Computed values

Sc3Co4Pd2In3 (space group #164), double counting: fixed, bands: r2scan, kelvin: 600
functional: r2SCAN+DMFT at 600 K with a fixed double counting
magnetic-ion character at the poorer band edge in DMFT, set to 0 if gapless or if a wide band determines the gap: 0.00 %

Ba2MoN3 (space group Cmce), double counting: following, bands: r2scan, kelvin: 600
functional: r2SCAN+DMFT at 600 K
magnetic-ion character at the poorer band edge in DMFT, set to 0 if gapless or if a wide band determines the gap: 0.00 %

Mn6Cu3Ga (space group #99), double counting: fixed, kelvin: 600
functional: r2SCAN+DMFT at 600 K with a fixed double counting
magnetic-ion character at the poorer band edge in DMFT, set to 0 if gapless or if a wide band determines the gap: 0.00 %

Ti2TaMn3Ge3 (space group #38), double counting: fixed, bands: r2scan, kelvin: 600
functional: r2SCAN+DMFT at 600 K with a fixed double counting
magnetic-ion character at the poorer band edge in DMFT, set to 0 if gapless or if a wide band determines the gap: 0.00 %

Nd3CoGe2 (space group #62)
functional: PBEsol+DMFT at 600 K with a fixed double counting
remark: 4f levels left out
magnetic-ion character at the poorer band edge in DMFT, set to 0 if gapless or if a wide band determines the gap: 0.00 %

Ti4CuO2 (space group #63)
functional: PBEsol+DMFT at 600 K with a fixed double counting
magnetic-ion character at the poorer band edge in DMFT, set to 0 if gapless or if a wide band determines the gap: 0.00 %

NiRhTe4 (space group #14), double counting: fixed, bands: r2scan, kelvin: 600
functional: r2SCAN+DMFT at 600 K with a fixed double counting
magnetic-ion character at the poorer band edge in DMFT, set to 0 if gapless or if a wide band determines the gap: 0.00 %

ScNiPt2 (space group P4/mmm), double counting: fixed, kelvin: 600
functional: PBEsol+DMFT at 600 K with a fixed double counting
magnetic-ion character at the poorer band edge in DMFT, set to 0 if gapless or if a wide band determines the gap: 0.00 %

FeAlTiO5 (space group #36), double counting: following, bands: pbesol, kelvin: 600
functional: PBEsol+DMFT at 600 K with no U on the anions
magnetic-ion character at the poorer band edge in DMFT, set to 0 if gapless or if a wide band determines the gap: 1 %

Ni2CrS4 (space group Imma)
functional: PBEsol+DMFT at 600 K with a fixed double counting
magnetic-ion character at the poorer band edge in DMFT, set to 0 if gapless or if a wide band determines the gap: 0.00 %

W7Cr (space group #229)
functional: PBEsol+DMFT at 600 K with a fixed double counting
magnetic-ion character at the poorer band edge in DMFT, set to 0 if gapless or if a wide band determines the gap: 0.00 %

TiMn2GaC2 (space group #194), j: 0.5, double counting: fixed, bands: r2scan, kelvin: 600
functional: r2SCAN+DMFT at 600 K with J = 0.5 eV and a fixed double counting
magnetic-ion character at the poorer band edge in DMFT, set to 0 if gapless or if a wide band determines the gap: 0.00 %

Co9Ge (space group #155), double counting: fixed, bands: r2scan, kelvin: 600
functional: r2SCAN+DMFT at 600 K with a fixed double counting
magnetic-ion character at the poorer band edge in DMFT, set to 0 if gapless or if a wide band determines the gap: 0.00 %

Ba8Mo8O23 (space group #123), double counting: following, bands: pbesol, kelvin: 600
functional: PBEsol+DMFT at 600 K
magnetic-ion character at the poorer band edge in DMFT, set to 0 if gapless or if a wide band determines the gap: 0.00 %

CaLaNi4Pt6 (space group #191), double counting: fixed, kelvin: 600
functional: PBEsol+DMFT at 600 K with a fixed double counting
magnetic-ion character at the poorer band edge in DMFT, set to 0 if gapless or if a wide band determines the gap: 0.00 %

W2MnB4 (space group #71), double counting: fixed, bands: r2scan, kelvin: 600
functional: r2SCAN+DMFT at 600 K with a fixed double counting
magnetic-ion character at the poorer band edge in DMFT, set to 0 if gapless or if a wide band determines the gap: 0.00 %

NbMnSi (space group #189), double counting: fixed, bands: r2scan, kelvin: 600
functional: r2SCAN+DMFT at 600 K with a fixed double counting
magnetic-ion character at the poorer band edge in DMFT, set to 0 if gapless or if a wide band determines the gap: 0.00 %

Fe3Pt5 (space group #72)
functional: r2SCAN+DMFT at 600 K with a fixed double counting
magnetic-ion character at the poorer band edge in DMFT, set to 0 if gapless or if a wide band determines the gap: 0.00 %
mean long-time local moment on iron in dynamical mean-field theory: 2.64 Bohr magnetons

NiPd4Au6 (space group #12), double counting: fixed, bands: r2scan, kelvin: 600
functional: r2SCAN+DMFT at 600 K with a fixed double counting
magnetic-ion character at the poorer band edge in DMFT, set to 0 if gapless or if a wide band determines the gap: 0.00 %

Co4Zn (space group #166), double counting: fixed, bands: pbesol, kelvin: 600
functional: PBEsol+DMFT at 600 K with a fixed double counting
magnetic-ion character at the poorer band edge in DMFT, set to 0 if gapless or if a wide band determines the gap: 0.00 %

Ta3Mn2GaN (space group #227), double counting: following, bands: r2scan, kelvin: 600
functional: r2SCAN+DMFT at 600 K
magnetic-ion character at the poorer band edge in DMFT, set to 0 if gapless or if a wide band determines the gap: 0.00 %

rock-salt MnN (space group #225)
functional: PBEsol+DMFT at 600 K
magnetic-ion character at the poorer band edge in DMFT, set to 0 if gapless or if a wide band determines the gap: 0.00 %
mean long-time local moment on manganese in dynamical mean-field theory: 3.71 Bohr magnetons

Mn2FeGa7N10 (space group #115), double counting: fixed, bands: r2scan, kelvin: 600
functional: r2SCAN+DMFT at 600 K with a fixed double counting
magnetic-ion character at the poorer band edge in DMFT, set to 0 if gapless or if a wide band determines the gap: 0.00 %

BaSrYCu4O8 (space group #38)
functional: PBEsol+DMFT at 600 K
magnetic-ion character at the poorer band edge in DMFT, set to 0 if gapless or if a wide band determines the gap: 0.00 %